{"formula": "LaZrAs", "sg": "P4/nmm", "xc": "r2SCAN+rVV10", "net magnetization [μB/atom]": 0.00}
{"formula": "ReZrSe4", "sg": "Cmmm", "xc": "LDA", "net magnetization [μB/atom]": 0.14}
{"formula": "Ba2HfIrO6", "sg": "P-3m1", "xc": "r²SCAN", "remark": "the magnetic order is undecided", "net magnetization [μB/atom]": 0.05}
{"formula": "ordered MgSe0.2S0.8", "sg": "I4/mmm", "xc": "r²SCAN", "net magnetization [μB/atom]": 0.00}
{"formula": "La3ScO6", "sg": "Ia-3", "xc": "r²SCAN", "net magnetization [μB/atom]": 0.00}
{"formula": "Fe2Ni2Ga", "sg": "R-3m", "xc": "r²SCAN", "net magnetization [μB/atom]": 1.33}
{"formula": "Mo2CrSi", "sg": "P42/mmc", "xc": "r²SCAN", "net magnetization [μB/atom]": 0.00}
{"formula": "RaCe2CoS5", "sg": "I4/mcm", "xc": "r²SCAN", "net magnetization [μB/atom]": 0.00}
{"formula": "Cs2LiCr(CN)6", "sg": "Fm-3m", "xc": "r²SCAN", "net magnetization [μB/atom]": 0.00}
{"formula": "TlAg2AsS4", "sg": "I-42m", "xc": "r²SCAN", "net magnetization [μB/atom]": 0.00}
{"formula": "CrMoF7", "sg": "P21", "xc": "r2SCAN+U", "net magnetization [μB/atom]": 0.00}
{"formula": "Cu2CrO5", "sg": "C2/m", "xc": "r2SCAN+U", "remark": "the magnetic order is undecided", "net magnetization [μB/atom]": 0.00}